- Ge2WO5 (P21/c): r²SCAN+rVV10 magnetic moment per formula unit 0.00 μB
- CdAlSiAs3 (C222_1): DFT-HSE06 magnetic moment per formula unit 0.00 μB
- Zn2Mn2S3Te (Pm): HSEsol magnetic moment per formula unit 0.00 μB
- YFe6Ga6 (Immm): DFT-r2SCAN magnetic moment per formula unit 13.1 μB
- TlBa2O3Br (P-6m2): DFT-r2SCAN magnetic moment per formula unit 0.00 μB
- CoCO3 (R-3c): vdW-DF-cx (remark: in its own antiferromagnetic order) magnetic moment per formula unit 0.00 μB
- Al5Sb4P (P-4m2): r²SCAN+rVV10 magnetic moment per formula unit 0.00 μB
- W4CrMoN6 (P1): DFT-r2SCAN (remark: another spin order may be lower) magnetic moment per formula unit 2.75 μB
- CaLaFeVO6 (Pc): DFT-r2SCAN (remark: the magnetic order is undecided) magnetic moment per formula unit 4.0 μB
- SbAsF6 (Pm): DFT-r2SCAN magnetic moment per formula unit 0.00 μB
- NbVO4 (P2/c): r²SCAN+U magnetic moment per formula unit 0.00 μB
- Mn8Ru4SiGe3 (P-43m): DFT-PBEsol (remark: doubtful; another spin order may be lower) magnetic moment per formula unit 8.07 μB